Simulation summary

Within r2SCAN meta-GGA, Zr<sub>2</sub>Pd<sub>3</sub>Au<sub>4</sub> (C2/m, #12) is found to have a unit cell volume of 308.7 Å³ and a number of formula units Z of 2.
Within DFT-LDA, elemental tin (Pm-3m, #221) is found to have a unit cell volume (1 atom) of 27.00 Å³.
Zn3TeS2 (I212121) was studied in Stillinger-Weber (force field), where its unit cell volume equals 512.8 Å³ and its number of atoms in the cell equals 24.
Within r2SCAN meta-GGA, CeMn₄Al₈ (I4/mmm) is found to have a unit cell volume (Z = 2) of 411.1 Å³ and a volume per atom of 15.81 Å³.
Within rev-vdW-DF2, Cd2STe (Amm2) is found to have a unit cell volume of 208.2 Å³ and a number of atoms in the cell of 8.
Within rev-vdW-DF2, Sn8TeS7 (Cm) is found to have a unit cell volume of 828.7 Å³ and a number of formula units Z of 2.
Y<sub>2</sub>Pt<sub>2</sub>Sn<sub>3</sub> (P-1, #2) was studied in PET-MAD-S 1.6 (machine-learned potential), where its unit cell volume equals 156.7 Å³ and its number of atoms in the cell equals 7.
Within r2SCAN meta-GGA, NiAgIn<sub>2</sub> (Imm2, #44) is found to have a unit cell volume (Z = 2) of 150.7 Å³.
Cd<sub>5</sub>HgSe<sub>4</sub>Te<sub>2</sub> (P3m1, #156) was studied in DFT (PBEsol), where its unit cell volume equals 362.3 Å³ and its number of atoms in the cell equals 12.
NiCu<sub>5</sub> (Cmmm, #65) was studied in DFT (PBEsol), where its unit cell volume equals 132.9 Å³ and its number of formula units Z equals 2.
Within r2SCAN meta-GGA, CaNbO3 (Pnma) is found to have a unit cell volume (20 atoms) of 244.6 Å³ and a volume per atom of 12.23 Å³.
Within r²SCAN+rVV10, RbBaCrS<sub>4</sub> (P2<sub>1</sub>/m, #11) is found to have a unit cell volume (14 atoms) of 382.2 Å³.
Hf<sub>2</sub>CuZn<sub>3</sub> (Fmmm, #69) was studied in r2SCAN meta-GGA, where its unit cell volume (Z = 8) equals 774.2 Å³.
Within revTPSS, ScRh3 (Pm-3m) is found to have a unit cell volume (4 atoms) of 58.32 Å³.
LiVF<sub>3</sub> (P6<sub>3</sub>22, #182) was studied in r2SCAN meta-GGA, where its unit cell volume (Z = 2) equals 110.2 Å³ and its volume per atom equals 11.02 Å³.
Within r²SCAN+rVV10, trizinc diarsenide (P4<sub>2</sub>/nmc, #137) is found to have a unit cell volume (Z = 8) of 800.0 Å³.